Calculated properties

AgRhF4 (space group Cmmm) by rVV10 -> conventional cell volume (12 atoms) 180.3 Å³
Th2C2Se (space group C2/c) by DFT (r2SCAN) -> conventional cell volume 402.6 Å³, number of formula units Z 4